First-principles data

Formula; Symmetry; Functional; Remark; Total magnetic moment [μB per formula unit]
BeSnSb2; I-42d; HSE06+D3; -; 0.00
Ho2Pt6B; R-3m, no. 166; r2SCAN; 4f moments left out; 0.00